Simulation summary

tetragonal Ga6IrY in P4/mmm | DFT-r2SCAN | energy above the convex hull: 60 meV per atom | cohesive energy E_c: 4.01 eV atom⁻¹ | D(E_F): 0.30 per eV per atom | bare linear specific-heat coefficient γ_b: 5.60 mJ/(mol K²) | crystallographic density D_x: 7.98 g/cm³ | formation energy E_f calculated with spin–orbit coupling (SOC): -0.472 eV atom⁻¹
tetragonal Cu4Te2SeS in I-42m | DFT-r2SCAN | energy above the convex hull: 9 meV per atom | cohesive energy E_c: 3.36 eV atom⁻¹ | D(E_F): 0.62 per eV per atom | bare linear specific-heat coefficient γ_b: 11.60 mJ/(mol K²) | crystallographic density D_x: 5.99 g/cm³ | formation energy E_f calculated with spin–orbit coupling (SOC): -0.163 eV atom⁻¹
hexagonal Tc2Zr in P63/mmc | DFT-r2SCAN | energy above the convex hull: 0.0 meV per atom | cohesive energy E_c: 6.42 eV atom⁻¹ | D(E_F): 0.90 per eV per atom | bare linear specific-heat coefficient γ_b: 6.39 mJ/(mol K²) | crystallographic density D_x: 9.34 g/cm³
monoclinic InPd4Mn in C2/m | DFT-r2SCAN | energy above the convex hull: 52 meV per atom | cohesive energy E_c: 4.14 eV atom⁻¹ | D(E_F): 0.35 per eV per atom | bare linear specific-heat coefficient γ_b: 4.92 mJ/(mol K²) | crystallographic density D_x: 10.51 g/cm³
tetragonal GaRu3Y4 in P4/mmm | DFT-r2SCAN | energy above the convex hull: 46 meV per atom | cohesive energy E_c: 5.18 eV atom⁻¹ | D(E_F): 0.57 per eV per atom | bare linear specific-heat coefficient γ_b: 10.72 mJ/(mol K²) | crystallographic density D_x: 7.44 g/cm³
orthorhombic Al2Mg3Y2 in Cmmm | DFT-r2SCAN | energy above the convex hull: 54 meV per atom | cohesive energy E_c: 3.20 eV atom⁻¹ | D(E_F): 0.47 per eV per atom | bare linear specific-heat coefficient γ_b: 7.84 mJ/(mol K²) | crystallographic density D_x: 3.03 g/cm³
orthorhombic ZnPdMg in Imma | DFT-r2SCAN | energy above the convex hull: 11 meV per atom | cohesive energy E_c: 2.96 eV atom⁻¹ | D(E_F): 0.32 per eV per atom | bare linear specific-heat coefficient γ_b: 2.25 mJ/(mol K²) | crystallographic density D_x: 6.74 g/cm³
monoclinic PuCu2Tl2Te4 in C2/m | r2SCAN+rVV10 | energy above the convex hull: 13 meV per atom | cohesive energy E_c: 3.52 eV atom⁻¹ | D(E_F): 0.22 per eV per atom | bare linear specific-heat coefficient γ_b: 4.77 mJ/(mol K²) | crystallographic density D_x: 8.22 g/cm³ | formation energy E_f calculated with spin–orbit coupling (SOC): -0.522 eV atom⁻¹
cubic GaCuPdTi in F-43m | DFT-r2SCAN | energy above the convex hull: 24 meV per atom | cohesive energy E_c: 4.36 eV atom⁻¹ | D(E_F): 0.43 per eV per atom | bare linear specific-heat coefficient γ_b: 4.00 mJ/(mol K²) | crystallographic density D_x: 8.43 g/cm³
Hf4PdPt in P4/mmm | DFT-r2SCAN | energy above the convex hull: 22 meV per atom | cohesive energy E_c: 6.53 eV atom⁻¹ | D(E_F): 0.50 per eV per atom | bare linear specific-heat coefficient γ_b: 7.14 mJ/(mol K²) | crystallographic density D_x: 14.58 g/cm³ | formation energy E_f calculated with spin–orbit coupling (SOC): -0.653 eV atom⁻¹
monoclinic InAg2CaF8 in P2/m | DFT-r2SCAN | energy above the convex hull: 42 meV per atom | cohesive energy E_c: 3.93 eV atom⁻¹ | D(E_F): 0.25 per eV per atom | bare linear specific-heat coefficient γ_b: 7.1 mJ/(mol K²) | crystallographic density D_x: 5.43 g/cm³
tetragonal Al3NiCo2 in P4/mmm | DFT-r2SCAN | energy above the convex hull: 5 meV per atom | cohesive energy E_c: 4.73 eV atom⁻¹ | D(E_F): 0.32 per eV per atom | bare linear specific-heat coefficient γ_b: 4.44 mJ/(mol K²) | crystallographic density D_x: 6.17 g/cm³